Simulation summary

r²SCAN+rVV10 gives HfLi2Cs2Po4 (C222, orthorhombic) an energy offset between the first and second valence bands of 0.76 eV.

r²SCAN+rVV10 gives L-SbOF (Pnma, orthorhombic) an energy offset between the first and second valence bands of 0.00 eV.

r2SCAN predicts that BaGeOF4 (Pbcm) has an energy offset between the first and second valence bands of 0.00 eV.

r²SCAN+rVV10 predicts that FrDyCdSe3 (Cmcm) has an energy offset between the first and second valence bands of 0.00 eV.

r²SCAN+rVV10 gives W2Se3S (P-6m2, hexagonal) an energy offset between the first and second valence bands of 0.00 eV.

r²SCAN+rVV10 gives KLu(C2O4)2·4H2O (I41/a) an energy offset between the first and second valence bands of 0.00 eV.

r2SCAN predicts that Tm2SrO4 (Pnma, orthorhombic) has an energy offset between the first and second valence bands of 0.00 eV.

r²SCAN+rVV10 gives MgTlCs2Cl5 (Immm, orthorhombic) an energy offset between the first and second valence bands of 0.04 eV.

r²SCAN+rVV10 gives C14H15N5O (P-1) an energy offset between the first and second valence bands of 0.13 eV.

r2SCAN gives Zn8TeSe7 (F-43m, cubic) an energy offset between the first and second valence bands of 0.00 eV.

r²SCAN+rVV10 gives BiK2SbS4 (P2/m, monoclinic) an energy offset between the first and second valence bands of 0.37 eV.

r²SCAN+rVV10 gives SnThLi2Se4 (P2/m, monoclinic) an energy offset between the first and second valence bands of 1.20 eV.

r2SCAN predicts that K2ZnHfO4 (I-4) has an energy offset between the first and second valence bands of 0.27 eV.

r2SCAN gives Y4C3 (I-43d, cubic) an energy offset between the first and second valence bands of 0.00 eV.

r2SCAN predicts that SbP4O12 (P-1, triclinic) has an energy offset between the first and second valence bands of 0.27 eV.

r²SCAN+rVV10 gives Ca3SbAs (Cmce, orthorhombic) an energy offset between the first and second valence bands of 0.06 eV.

r2SCAN predicts that KH2PO4 (Fdd2, orthorhombic) has an energy offset between the first and second valence bands of 0.00 eV.